At the DFT-r2SCAN level, Ti6Ga2O (Fm-3m) shows an atomic volume of 15 Å3/atom.
At the DFT-r2SCAN level, SrIrO4 (Cmc21) shows an atomic volume of 13 Å3/atom.
At the DFT-r2SCAN level, MgCuZn3 (Cmcm) shows an atomic volume of 15 Å3/atom.
At the DFT-r2SCAN level, Bi4CoS7 (C2/m) shows an atomic volume of 24 Å3/atom.